First-principles data

compound; space group; functional; result
CaYRh2; P4/mmm, tetragonal; r²SCAN; "modulus of rigidity 36.6 GPa; elastic modulus 96.6 GPa; Poisson's coefficient ν 0.32; mass per unit volume 7.00 g/cm³; bulk modulus −V(∂P/∂V) 89.1 GPa; elastic anisotropy index Aᵁ 0.03"
ScAg2In4; P4/mmm, tetragonal; r²SCAN; "modulus of rigidity 30.3 GPa; elastic modulus 79.6 GPa; Poisson's coefficient ν 0.31; mass per unit volume 7.74 g/cm³; bulk modulus −V(∂P/∂V) 70.4 GPa; elastic anisotropy index Aᵁ 0.48"
C22H28Ag2N4O10S2; P-1, triclinic; r2SCAN+rVV10; "modulus of rigidity 7.6 GPa; elastic modulus 20.6 GPa; Poisson's coefficient ν 0.35; mass per unit volume 2.00 g/cm³; bulk modulus −V(∂P/∂V) 15.2 GPa; elastic anisotropy index Aᵁ 34"
LaPd6Bi; P4/mmm, tetragonal; r²SCAN; "modulus of rigidity 42.3 GPa; elastic modulus 114 GPa; Poisson's coefficient ν 0.35; mass per unit volume 11.4 g/cm³; bulk modulus −V(∂P/∂V) 128 GPa; elastic anisotropy index Aᵁ 0.18"
RhPd2Ga8; C2/m; r²SCAN; "modulus of rigidity 31.1 GPa; elastic modulus 84.5 GPa; Poisson's coefficient ν 0.36; mass per unit volume 8.11 g/cm³; bulk modulus −V(∂P/∂V) 98.0 GPa; elastic anisotropy index Aᵁ 1.1"
Tl2SnCl6; Fm-3m, cubic; r2SCAN+rVV10; "modulus of rigidity 11.6 GPa; elastic modulus 29.7 GPa; Poisson's coefficient ν 0.28; mass per unit volume 5.11 g/cm³; bulk modulus −V(∂P/∂V) 22.9 GPa; elastic anisotropy index Aᵁ 0.61"
BiGaS3; P2_1/c, monoclinic; r2SCAN+rVV10; "modulus of rigidity 10 GPa; elastic modulus 28 GPa"
As2SeS2; P2_1/c, monoclinic; r2SCAN+rVV10; "modulus of rigidity 15.4 GPa; elastic modulus 36.7 GPa; Poisson's coefficient ν 0.19; mass per unit volume 4.04 g/cm³; bulk modulus −V(∂P/∂V) 16.1 GPa; elastic anisotropy index Aᵁ 2.2"
Ni2ZnSi2; P-3m1, trigonal; r²SCAN; "modulus of rigidity 77.6 GPa; elastic modulus 202 GPa; Poisson's coefficient ν 0.30; mass per unit volume 6.37 g/cm³; bulk modulus −V(∂P/∂V) 167 GPa; elastic anisotropy index Aᵁ 0.36"
Pd5CuSb; P4/mmm, tetragonal; r²SCAN; "modulus of rigidity 45.1 GPa; elastic modulus 123 GPa; Poisson's coefficient ν 0.37; mass per unit volume 10.5 g/cm³; bulk modulus −V(∂P/∂V) 153 GPa; elastic anisotropy index Aᵁ 1.7"
Pd4Au3Pb; I4/mmm, tetragonal; r²SCAN; "modulus of rigidity 32 GPa; elastic modulus 90 GPa"
Ca5Au2Bi; I4/mcm, tetragonal; r²SCAN; "modulus of rigidity 18.1 GPa; elastic modulus 46.6 GPa; Poisson's coefficient ν 0.29; mass per unit volume 5.64 g/cm³; bulk modulus −V(∂P/∂V) 36.5 GPa; elastic anisotropy index Aᵁ 0.54"
Sc5P2; P-1, triclinic; r²SCAN; "modulus of rigidity 38.7 GPa; elastic modulus 99.0 GPa; Poisson's coefficient ν 0.28; mass per unit volume 3.34 g/cm³; bulk modulus −V(∂P/∂V) 67.9 GPa; elastic anisotropy index Aᵁ 1.8"
MnCrTe4; P2/m, monoclinic; r2SCAN+rVV10; "modulus of rigidity 14.3 GPa; elastic modulus 38.1 GPa; Poisson's coefficient ν 0.33; mass per unit volume 6.50 g/cm³; bulk modulus −V(∂P/∂V) 35.4 GPa; elastic anisotropy index Aᵁ 2.1"
Ba2SrIr; Immm; r2SCAN+rVV10; "modulus of rigidity 9.4 GPa; elastic modulus 23.4 GPa; Poisson's coefficient ν 0.24; mass per unit volume 5.09 g/cm³; bulk modulus −V(∂P/∂V) 13.4 GPa; elastic anisotropy index Aᵁ 1.5"
Zn2GeSiAs4; I-4, tetragonal; r²SCAN; "modulus of rigidity 46 GPa; elastic modulus 114 GPa"